DFT results

K2N2SO5 [Pnma]
functional: r²SCAN
hole effective mass along the b axis: 6.0 mₑ
hole effective mass along [001]: 9.2 mₑ
hole effective mass along the a axis: 26 mₑ

magnesium vanadium oxide (MgVO3) [Cmcm], +0.8% (100) biaxial strain
functional: HISS
lowest optical-branch frequency at the BZ center (negative for an imaginary mode): 109.6 1/cm

Pd-Ag compound Pd3Ag7 [C2/m]
functional: r²SCAN
remark: metallic, and in good metals electrons carry most of the heat
ratio of bulk to shear moduli (K/G): 3.34
longitudinal sound velocity v_L: 4.02 km/s
shear wave velocity: 1.86 km/s
mean acoustic wave velocity: 2.09 km/s
Debye temperature: 245 K
minimum lattice thermal conductivity: 0.67 W/(m K)

palladium(II) hexafluoropalladate(IV) (PdF3) [Pnma]
functional: r²SCAN
cohesive energy E_c: 3.14 eV per atom

T′-lanthanum copper oxide, +2% (110) biaxial strain
functional: HSE06
lowest optical-branch frequency at the BZ center (negative for an imaginary mode): 105.8 1/cm

Sc3Te2Se2 [C2/m]
functional: r2SCAN+rVV10
single-crystal elastic constant C46: -6.9 GPa

hexagonal NiSb(0001)/cubic RuGe(100) Schottky contact
functional: r2SCAN+rVV10 with HSE06 band edges
remark: this method failed a lab check: a barrier's change between two metals on one substrate
n-type Schottky barrier: 0.34 eV
p-type Schottky barrier: 0.21 eV

sodium lanthanum copper sulfide (NaLa2CuS4) [Cmcm]
functional: r2SCAN+rVV10
average atomic basin volume of sodium from Bader analysis: 11.2 Å^3
average atomic basin volume of lanthanum from Bader analysis: 20.6 Å^3
average atomic basin volume of copper from Bader analysis: 14.4 Å^3
average atomic basin volume of sulfur from Bader analysis: 32.3 Å^3

cesium dichloroiodate (CsICl2) [R-3m]
functional: r2SCAN+rVV10
density of states effective mass for electrons: 1.8 mₑ
electron effective density of states (Nc) at 300 K: 6.1e+19 cm⁻³
energy offset of the second conduction band from the first: 2.18 eV
effective mass (holes): 3.3 mₑ
density of states effective mass of holes: 5.7 mₑ
valence-band effective DOS at 300 K: 3.4e+20 cm⁻³

K2LiGaF6 [Fm-3m], Zn substituting for Ga, 1 in 4
functional: HSE06
total spin moment per cell: 1 μ_B
maximum site-projected spin moment: 0.258 μ_B

B2O3-CaO-SiO2-Al2O3 glass (molar ratio 42.5:26.9:23.9:6.7)
functional: r2SCAN+rVV10
remark: a learned potential made the glass
site-averaged Al Born charge: 2.76 e
site-averaged B Born charge: 2.16 e
site-averaged Ca Born charge: 2.37 e
site-averaged O Born charge: -1.62 e
site-averaged Si Born charge: 3.16 e

scandium copper silicide (ScCu2Si) [Cmcm], (001) slab, 9.5 Å thick layer
functional: WC
density of electronic states g(E) within roughly 0.2 eV on either side of the Fermi level: 0.299 states/eV per atom

Rh-Au-Zn compound RhAu3Zn6 [P21/m]
functional: r²SCAN
principal component of the electric field gradient at the rhodium site: -1.99 ×10²¹ V/m²
EFG asymmetry parameter η at the Rh site: 0.62

chromium cadmium indium fluoride (CrCdInF6) [P312], in the unit cell of MoCdInF6
functional: PBEsol
lowest optical-branch frequency at the BZ center (negative for an imaginary mode): 39.34 1/cm

Sc-Zr-Ru compound Sc3ZrRu4 [R-3m]
functional: r²SCAN
B_0: 163 GPa

barium bismuth nitride (Ba4Bi2N) [I4/mmm]
functional: r2SCAN+rVV10
remark: the magnetic order is undecided
net magnetization: 0.10 μ_B/atom